| Crystal | Space group | Functional | Result |
|---|---|---|---|
| Cd3HgSe4 | R3m | PET-MAD-S 1.6 (machine-learned potential) | cell volume V (hexagonal axes) 697.8 Å³; number of formula units Z 3; volume per atom 29.07 Å³ |
| Mg6CdAl | P4/mmm | r²SCAN | cell volume V 167.9 Å³; number of atoms in the cell 8 |
| 1T-CCl₂Sc₂ | P3̄m1, no. 164 | LDA+U | cell volume V (Z = 1) 85.60 Å³ |
| AgInS₂ | R3̄m, no. 166 | PET-MAD-S 1.6 (machine-learned potential) | cell volume V (hexagonal axes, Z = 3) 239.4 Å³ |
| TiZr₄ | R3̄m, no. 166 | r²SCAN | cell volume V (hexagonal axes, 15 atoms) 327.0 Å³; volume per atom 21.80 Å³ |
| BiHf₂NaO₆ | P4/mmm, no. 123 | r²SCAN | cell volume V (10 atoms) 134.7 Å³; volume per atom 13.47 Å³ |
| Re₄S₂Se₃Te₃ | Pm, no. 6 | r2SCAN+rVV10 | cell volume V (12 atoms) 257.7 Å³ |
| AlSb | Pmmn, no. 59 | MACE-MPA-0 (machine-learned potential) | cell volume V 100.8 Å³; number of formula units Z 2; volume per atom 25.20 Å³ |
| Mo7Rh | P4/mmm | r²SCAN | cell volume V (8 atoms) 123.6 Å³; volume per atom 15.45 Å³ |
| Al₂As₅B₂Ga | Imm2, no. 44 | r²SCAN | cell volume V 378.6 Å³; number of atoms in the cell 20 |
| CsRbTeZn | F4̄3m, no. 216 | r²SCAN | cell volume V (16 atoms) 683.7 Å³ |
| AgPd₂Sn | Fm3̄m, no. 225 | SevenNet-0 (machine-learned potential) | cell volume V 277.1 Å³; number of formula units Z 4 |
| Sn3Si2GeO12 | P2 | PBE | cell volume V (Z = 1) 300.3 Å³ |
| cubic Cu₃N | - | SCAN | cell volume V 54.12 Å³; number of atoms in the cell 4 |
| Mg₃Y | I4/mmm, no. 139 | optPBE-vdW | cell volume V (16 atoms) 398.6 Å³; volume per atom 24.91 Å³ |
| NdOF | P4/nmm | r²SCAN | cell volume V (Z = 2) 78.62 Å³; volume per atom 13.10 Å³ |